First-principles data

C10H18N2O6Zn2 [P21/c] / r²SCAN+rVV10 / rms displacement along one axis at 298 K (N) 0.110 Å / rms displacement along one axis at 298 K (H) 0.180 Å / rms displacement along one axis at 298 K (Zn) 0.114 Å / rms displacement along one axis at 298 K (C) 0.123 Å / rms displacement along one axis at 298 K (O) 0.141 Å
intermetallic Mg14FeSn [Amm2] / DFT (r2SCAN) / states at the Fermi level 0.39 per eV per atom
barium strontium aluminum silicide Ba2SrAl2Si2 [Immm] / DFT (r2SCAN) / plasma frequency 2.16 eV / rms Fermi velocity 4.21 ×10⁵ m/s / resistivity times mean free path 45.1 ×10⁻¹⁶ Ω m² / lowest plasma frequency 0.63 eV / highest plasma frequency 3.03 eV / resistivity times mean free path along best axis 23.7 ×10⁻¹⁶ Ω m²
BiNaP4O12 [P21/c] / hybrid DFT (HSE06) / calculated band gap 6.27 eV